First-principles data

| Crystal | Space group | Theory | Remark | Result |
|---|---|---|---|---|
| G-phase Ni16Mn6Si7 | - | r²SCAN | - | log moment slope with log volume 0.67; hydrostatic bulk modulus 180 GPa |
| magnesium boron nitride (Mg3BN3) | P4/mmm | HSE06 | - | calculated band gap 1.36 eV |
| orthorhombic NiGe(001) on a tetragonal CaZnF4(001) substrate | - | r2SCAN+rVV10 | this method failed a lab check: work of separation | work of separation 0.59 J/m² |
| Pt3Cu2In | Cmmm | r²SCAN | - | unscreened plasma energy of free electrons 6.31 eV; least unscreened plasma energy over polarisations 5.97 eV; plasmonic quality −ε1/ε2 at 633 nm 0.26; sunlight absorbed by an opaque piece 36 %; daylight through a 10 nm film 26 %; width of hyperbolic range 0.00 eV |